First-principles data

1. ordered Hf0.5Ti0.5O2 (space group P-1), O_i defect: HSE06 charge-state transition level (2+/+) referenced to the VBM 0.97 eV, charge-state transition level (2+/+) under the CBM 3.98 eV, charge-state transition level (+/0) referenced to the VBM 1.19 eV, charge-state transition level (+/0) under the CBM 3.76 eV, charge-state transition level (0/2-) referenced to the VBM 2.34 eV, charge-state transition level (0/2-) under the CBM 2.62 eV